{"compound": "Sc3Sb2Te", "space_group": "I4/mmm", "method": "DFT (r2SCAN)", "unit cell volume [Å³]": 305.6, "number of formula units Z": 2}
{"compound": "PbSrNb2O6", "space_group": "I-42m", "method": "DFT (r2SCAN)", "unit cell volume [Å³]": 264.2, "number of formula units Z": 2, "volume per atom [Å³]": 13.21}
{"compound": "Nb2CH2", "space_group": "P-3m1", "method": "DFT (r2SCAN)", "unit cell volume (5 atoms) [Å³]": 46.45}
{"compound": "ZrNi3Si2", "space_group": "C2/m", "method": "DFT (r2SCAN)", "volume of the unit cell [Å³]": 467.3, "number of atoms in the cell": 36}
{"compound": "Ti2LaRbS6", "space_group": "P4/mmm", "method": "SevenNet-l3i5 (machine-learned potential)", "unit cell volume [Å³]": 221.8, "number of formula units Z": 1, "volume per atom [Å³]": 22.18}
{"compound": "LaMgNO", "space_group": "P4/mmm", "method": "DFT (r2SCAN)", "cell volume V (4 atoms) [Å³]": 61.24}
{"compound": "NbTaY2O8", "space_group": "C2", "method": "PET-OMAD-S (machine-learned potential)", "unit-cell volume [Å³]": 289.8, "number of formula units Z": 2, "volume per atom [Å³]": 12.08}
{"compound": "HgLi4Hf", "space_group": "C2/m", "method": "hybrid DFT (HSE06)", "conventional cell volume (12 atoms) [Å³]": 223.8}
{"compound": "HfSiO4 (hafnium silicate)", "space_group": "P63mc", "method": "DFT-PBEsol", "unit cell volume [Å³]": 277.3, "number of formula units Z": 2}
{"compound": "BiCa3Cl3", "space_group": "Pm-3m", "method": "PET-OMat-S+D3(BJ) (machine-learned potential)", "unit cell volume (Z = 1) [Å³]": 212.8}
{"compound": "Cd4PdY", "space_group": "F-43m", "method": "r2SCAN+SOC", "unit cell volume [Å³]": 507.3, "number of formula units Z": 4}
{"compound": "Ga7AlTe3Se5", "space_group": "P3m1", "method": "rev-vdW-DF2", "volume of the unit cell [Å³]": 433.6, "number of atoms in the cell": 16}
{"compound": "Ir2MnSr7O12", "space_group": "R32", "method": "PBE+U", "unit cell volume (hexagonal axes) [Å³]": 972.8, "number of formula units Z": 3, "volume per atom [Å³]": 14.74}
{"compound": "Cu2MgO3", "space_group": "Pmmn", "method": "DFT (r2SCAN)", "volume of the unit cell (12 atoms) [Å³]": 118.8}
{"compound": "SnTe (tin telluride)", "space_group": "I4/m", "method": "r2SCAN+rVV10", "volume of the conventional unit cell (Z = 16) [Å³]": 1086, "volume per atom [Å³]": 33.93}
{"compound": "Al2SeS", "space_group": "R3m", "method": "r2SCAN+D3(BJ)", "unit cell volume (hexagonal axes, 12 atoms) [Å³]": 278.6, "volume per atom [Å³]": 23.21}
{"compound": "Al2TiW5", "space_group": "P-4m2", "method": "DFT (r2SCAN)", "conventional cell volume [Å³]": 123.3, "number of formula units Z": 1, "volume per atom [Å³]": 15.41}
{"compound": "TiMnK2Se4", "space_group": "I-4", "method": "DFT (r2SCAN)", "conventional cell volume [Å³]": 492.5, "number of formula units Z": 2, "volume per atom [Å³]": 30.78}
{"compound": "AlCsH2", "space_group": "Cmcm", "method": "DFT-PBEsol", "unit cell volume (16 atoms) [Å³]": 366.3, "volume per atom [Å³]": 22.89}
{"compound": "TiYGe", "space_group": "P4/nmm", "method": "r2SCAN+SOC", "conventional cell volume [Å³]": 126.0, "number of formula units Z": 2}
{"compound": "NbZr2HfN4", "space_group": "P-6m2", "method": "PET-MAD-S 1.6 (machine-learned potential)", "volume of the unit cell (Z = 1) [Å³]": 92.24}
{"compound": "B2CSe", "space_group": "I-42d", "method": "DFT (r2SCAN)", "volume of the conventional unit cell [Å³]": 157.7, "number of atoms in the cell": 16, "volume per atom [Å³]": 9.858}
{"compound": "NbTaO5", "space_group": "P2/m", "method": "PET-OMat-S (machine-learned potential)", "volume of the conventional unit cell [Å³]": 254.9, "number of formula units Z": 2, "volume per atom [Å³]": 18.21}
{"compound": "TeCl3", "space_group": "Cm", "method": "r2SCAN+rVV10", "volume of the conventional unit cell [Å³]": 467.5, "number of formula units Z": 4, "volume per atom [Å³]": 29.22}